RbAgO [I4/mmm], at 300 K by r²SCAN → force from third-order IFCs as % of that from second-order IFCs at classical thermal displacements 26, percentage contribution of four-phonon processes to the scattering of heat-carrying phonons 10, tunnelling contribution as a percentage of thermal conductivity 9
ScZrZn2Ga2 [P-3m1] by r²SCAN → elastic stiffness C11 225 GPa, elastic stiffness C12 56.4 GPa, elastic stiffness C13 60.7 GPa, elastic stiffness C33 153 GPa, elastic stiffness C44 90.5 GPa, elastic stiffness C14 -0.1 GPa
monoclinic C₄H₄Cl₄O₃ [#14] by r2SCAN+rVV10 → energy above the convex hull 366 meV per atom, cohesive energy 3.98 eV atom⁻¹, crystallographic density Dx 1.97 g/cm^3
orthorhombic ErIrGe₂ [#71] by r²SCAN → bare conduction-electron plasma energy Ep 3.37 eV, smallest eigenvalue of the unscreened plasma frequency tensor 2.45 eV, energy of the lowest-lying plasmon 18.15 eV, opaque-surface solar absorptance α_sol 51 %, VLT (10 nm film) 30 %, hyperbolic window width 0.00 eV
Heusler MgNi₂In, (331) surface plane, nonmagnetic calculation by r²SCAN → workfunction 4.1 eV
Cs2UCl6 [P-3m1] by r2SCAN+U → magnetization M 0.2 μ_B/atom
orthorhombic NbVN₂ [#44] by SevenNet-l3i5 (machine-learned potential) (remark: without LO-TO splitting) → highest optical phonon frequency at Γ 531 cm^-1
tetragonal Cd₂SnGeP₄ [#82], electrons in the conduction band by r2SCAN with spin–orbit coupling → thermoelectric power at 600 K and a carrier density of 1e+18 cm⁻³ -286 μV/K, thermoelectric power at 600 K and a carrier density of 1e+19 cm⁻³ -122 μV/K, thermoelectric power at 600 K and a carrier density of 1e+20 cm⁻³ -88 μV/K
tetragonal MgHf₂Pd₃ [#123] by HSE → ΔHf -0.8 eV atom⁻¹
Ba3(AsO4)2 [R-3m], interstitial H by r2SCAN with HSE06 band edges → 0–0 transition energy for hole capture starting from charge state -1 3.81 eV, E_rel (h⁺ capture at q = -1) 1.53 eV, average phonon energy ⟨ħω⟩ for hole trapping at a defect of charge -1 51 meV, lower bound to the Huang-Rhys S factor for hole capture at a centre in charge state -1 29.8, classical energy barrier for hole capture by multiphonon emission at charge -1 0.85 eV, peak emission energy Eem for hole capture at charge -1 (if radiative) 2.28 eV
monoclinic Y₂Ag₃SbSe₆ [#12] by r2SCAN shifted to the HSE06 gap → static refractive index n(0) 3.31, high-frequency dielectric constant 11.0, n at 589 nm 4.51, birefringence Δn at long wavelengths 0.217, birefringence Δn at 589 nm 0.767, direct absorption onset at α = 1 μm⁻¹ 1.87 eV
trigonal TiMoS₃Se [#156], [112̄0] axis strained uniaxially by +0.75% by GFN1-xTB (tight binding) (remark: doubtful: it relaxed to a cell whose proportions differ from the given one's by over 8%) → average volume per atom 18 Å³ per atom
tetragonal ordered Hf₁.₅Ti₀.₅Cu [#99] by r²SCAN → color coordinate L* 79, a* 0.00, CIE 1976 b* coordinate 0.00, colour coordinate C* (CIELAB) 0.00
rhombohedral MgIr₃B [#166] by r²SCAN → reflectivity at 450 nm 52 %, reflectivity at 550 nm 50 %, reflectivity at 633 nm 59 %, reflectivity at 650 nm 61 %
monoclinic SnSe [#11] by DFT-LDA → directionally averaged hole effective mass (harmonic mean) 0.163 m_0 [observed: SnSe (orthorhombic, distorted NaCl, Pnma): hole mass = 0.15 m_e]
P63/mmc Ru(10-10) on F-43m ZnTe(110) by r2SCAN+rVV10 with HSE06 band edges (remark: this method failed a lab check: a barrier's change between two metals on one substrate) → φBn 0.837 eV, φBp 1.20 eV
Rb2Pd3S4 [Fddd] by r²SCAN → frequency of the highest polar LO mode 312 cm^-1
Pd with Mg in solid solution (650 K) by r²SCAN → free energy change per solute atom on segregation from the bulk to grain boundaries -0.010 eV, minimum segregation energy -0.103 eV, volume change per solute atom 0.571 Å3
monoclinic Li₂BeH₄ [#14], valence-band holes by r2SCAN with spin–orbit coupling → thermoelectric power at 600 K and a carrier density of 1e+18 cm⁻³ 751 μV/K, thermoelectric power at 600 K and a carrier density of 1e+19 cm⁻³ 553 μV/K, thermoelectric power at 600 K and a carrier density of 1e+20 cm⁻³ 356 μV/K, thermoelectric power at 600 K and a carrier density of 1e+21 cm⁻³ 170 μV/K
orthorhombic YSi₃ [#63], at a pressure of 2 GPa by GGA-PBEsol → elastic Debye temperature θD 516.6 K
Ni3Pt13 [Amm2] by r²SCAN → resistivity–mean free path product along the worst axis 9.28 ×10⁻¹⁶ Ω m², spin polarisation of the current 23 %
4H-SiC [#186], Nᵢ-Cl_C by HSE (remark: Cl_C–N_i(+2) is lower with its parts further apart) → metastable charge-state transition level (2+/+) referenced to the VBM 1.46 eV, metastable charge-state transition level (2+/+) under the CBM 1.68 eV
rhombohedral NiGeO₃ [#148] by r2SCAN+U+rVV10 → modulus of rigidity (G) 108 GPa, tensile modulus 278 GPa
cubic Co₃Ge [#221] by r²SCAN → imaginary dielectric function ε2 (interband only) at 0.5 eV 34, imaginary dielectric function ε2 (interband only) at 0.75 eV 32, imaginary dielectric function ε2 (interband only) at 1 eV 32, imaginary dielectric function ε2 (interband only) at 1.25 eV 19, imaginary dielectric function ε2 (interband only) at 1.5 eV 21, imaginary dielectric function ε2 (interband only) at 2 eV 17